First-principles data

At the r2SCAN+U level, beta-copper niobate shows a magnetic moment of 0.00 μB/formula unit.
According to DFT-PBEsol, Ag3Sb in Pm-3n has a magnetic moment of 0.00 μB/formula unit.
According to DFT (LDA), FePt (iron platinum) in Pmma has a magnetic moment of 0.00 μB/formula unit.
At the DFT-r2SCAN level, double perovskite Ba2ScSbO6 shows a magnetic moment of 0.00 μB/formula unit.
According to DFT-r2SCAN, Cd3Sb2O8 in P-1 has a magnetic moment of 0.00 μB/formula unit.
At the DFT-r2SCAN level, Gd2Cr2C3 in C2/m (remark: the magnetic order is undecided) shows a magnetic moment of 0.45 μB/formula unit.
At the DFT-r2SCAN level, AgAu5Ga in P4/mmm shows a magnetic moment of 0.00 μB/formula unit.
At the DFT-r2SCAN level, Nb5N2 in P312 shows a magnetic moment of 0.00 μB/formula unit.